PET-OMat-S (machine-learned potential) gives RbLaSn₂S₆ (P4/mmm) a cell volume of 256.5 Å³ and a number of formula units Z of 1. DFT (PBEsol) predicts that Zr₃HfO₈ (Amm2) has a unit cell volume of 264.5 Å³, a number of formula units Z of 2 and a volume per atom of 11.02 Å³. PBE+D3(BJ) gives CrO₃ (Ama2) a volume of the conventional unit cell (16 atoms) of 233.1 Å³. DFT (PBEsol) gives Co₃Ru₄Cu₅ (P3m1) a unit cell volume of 144.6 Å³, a number of atoms in the cell of 12 and a volume per atom of 12.05 Å³.